First-principles data

We ran EAM (force field) on rhombohedral Co-Cu compound CoCu (R-3m) and found that its unit cell volume (hexagonal axes, Z = 3) is 68.64 Å³. When orthorhombic Hf-Zr-Zn compound HfZr5Zn6 (Cmmm) is calculated with DFT-r2SCAN, the volume of the unit cell (Z = 2) is 437.5 Å³. When monoclinic magnesium cadmium mercury selenide MgCd2Hg2Se5 (C2/m) is calculated with DFT-PBEsol, the unit cell volume (20 atoms) is 447.2 Å³. When monoclinic indium orthovanadate (C2/m) is calculated with DFT-r2SCAN, the unit cell volume is 662.9 Å³, the number of atoms in the cell is 48 and the volume per atom is 13.81 Å³. When monoclinic Cl4MgO2Tl2 (C2/m) is calculated with r2SCAN+rVV10, the unit cell volume is 369.4 Å³, the number of atoms in the cell is 18 and the volume per atom is 20.52 Å³. We ran DFT-PBEsol on CaCo2As2 (I4/mmm) and found that its cell volume V (Z = 2) is 158.5 Å³ and its volume per atom is 15.85 Å³. We ran DFT-r2SCAN on SmAlO3 (R-3c) and found that its unit cell volume (hexagonal axes) is 311.7 Å³ and its number of atoms in the cell is 30. We ran MACE-MPA-0 (machine-learned potential) on tetragonal Ta-Cr compound Ta8Cr (I4/mmm) and found that its unit-cell volume is 314.2 Å³ and its number of formula units Z is 2.